At the HSE06+D3(BJ) level, a 2D form of SnTeS4 (Pmn2_1) (4 layers) shows a surface electron affinity of 4.93 eV.
At the r2SCAN+rVV10 with HSE06 band edges level, a Cmc2_1 Ge2ON2(110)/Pnma YScO3(110) junction shows a valence offset (film less substrate) of 0.65 eV and a conduction offset (film less substrate) of -1.20 eV.
At the GGA-PBEsol level, GaCu2BS4 (I-4) shows a lowest optical phonon at the zone centre (negative if imaginary) of 88.62 cm⁻¹, a mean electronic relative permittivity of 8.589, a mean lattice thermal conductivity at 300 K of 8.172 W/(m K), a lattice thermal conductivity across the c axis at 300 K of 7.984 W/(m K), a lattice thermal conductivity along the c axis at 300 K of 8.548 W/(m K) and a mean lattice thermal conductivity at 300 K with a single isotope of each element of 8.261 W/(m K).
According to r2SCAN+rVV10, the interface between Ti(0001) and InTaO4(010) has a spacing of 1.12 Å.
At the r²SCAN level, Nb6Ta5Hf (Immm) shows a reflectance (450 nm) of 46 %, a reflectance (550 nm) of 42 %, a reflectance (633 nm) of 57 % and a reflectance (650 nm) of 61 %.
At the r²SCAN level, Ag2Pd5W (I4/mmm) shows an interband ε2 (0.5 eV) of 61, an interband ε2 (0.75 eV) of 25, an interband ε2 (1 eV) of 38, an interband ε2 (1.25 eV) of 44, an interband ε2 (1.5 eV) of 43 and an interband ε2 (2 eV) of 36.
According to r²SCAN, InNi4Ti5 (P4/m) has a bulk modulus of 154 GPa.
According to LAK, a Sb atom occupying a Ge lattice site in MgSrGe (Pnma) (1 in 8) (remark: doubtful: it includes the strain energy of another functional's geometry) has a substitution energy of -0.35 eV.
According to r2SCAN+U, TaCuSr2O6 (R-3) has a largest atomic moment of 1.03 μB, a magnetisation of 0.00 T and a lead of parallel spins over the best other order of -84 meV per magnetic atom.
At the r2SCAN+rVV10 level, the random-alloy phase of (CaxSr1−x)2N (x = 0.25) (R-3m) shows a formation energy of -0.77 eV per atom.
At the r²SCAN level, a random alloy of LaCu0.125Ga0.875O3 (R-3c) shows a mean nearest neighbour distances (Cu–O) of 1.98 Å and a mean nearest neighbour distances (Ga–O) of 1.97 Å.
At the r²SCAN level, SnMg2O4 (C2/m) (+1.5% uniaxial strain along [100], other dimensions held) shows a theoretical band gap of 3.09 eV.